First-principles data

AlScN (Al content 75%) (No. 186), statistically disordered mixed crystal by hybrid DFT (HSE06) → calculated band gap 4.92 eV
Ga₆HfSc (No. 123), neutral Ga vacancy (V_Ga) (next to 8 Ga and 4 Sc), 32-atom host supercell by HISS → DOS near EF (about ±0.4 eV) 0.271 states/eV per atom
Cu3NbTeSe3 (R3m) by r²SCAN shifted to the HSE06 gap → RI at 589 nm (polarization ⊥ c) 3.13, refractive index at 589 nm for light polarized along c 3.24
Bi₅La₆Te (No. 12) by r²SCAN+rVV10 → mean atomic volume 35.9 Å^3/atom
Tc₄W(312) surface (No. 87) by DFT (r2SCAN) → workfunction 4.23 eV
Pt₂Si(112) on Fe₂B(101) by r²SCAN+rVV10 → ideal work of separation 3.43 J/m2, minimum interfacial distance 2.17 Å, work function of Pt₂Si minus that of Fe₂B 1.05 eV
CaScO₅As(110) surface (No. 15), terminated by O over CaOAs by DFT (r2SCAN) → O surface-atom displacement along the outward normal, referenced to the slab center -0.43 Å
Sn₂V₄Nb₃ (No. 164) by DFT (r2SCAN) → max. atomic-sphere spin moment ms 2.03 Bohr magnetons
BiTiSb (No. 46) by DFT (r2SCAN) → partial DOS of Ti 3d states at EF per eV and Ti atom 0.49, partial DOS of Bi 6s states at EF per eV and Bi atom 0.006, partial DOS of Bi 6p states at EF per eV and Bi atom 0.14, partial DOS of Sb 5s states at EF per eV and Sb atom 0.006, partial DOS of Sb 5p states at EF per eV and Sb atom 0.12
Ca13Nb3Si8O36 (P1) by r²SCAN shifted to the HSE06 gap → calculated onset energy in excess of the band gap Eg 0.01 eV, energy at which direct absorption first reaches 10 per micrometre 6.21 eV, absorption coefficient at 589 nm from direct transitions 0.77 per μm, ideal solar cell efficiency for a 0.5 μm thick absorber with direct absorption only 4.2 %
Ga₄Cu₃Se₈ (No. 119) by r²SCAN+rVV10 → bulk modulus K 62 GPa
PuLi₃O₄ (No. 139) by r²SCAN shifted to the HSE06 gap → energy at which direct absorption first reaches 1 per micrometre 3.34 eV, calculated onset energy in excess of the band gap Eg 0.55 eV, energy at which direct absorption first reaches 10 per micrometre 3.55 eV, absorption coefficient at 589 nm from direct transitions 0.00 per μm, ideal solar cell efficiency for a 0.5 μm thick absorber with direct absorption only 1.5 %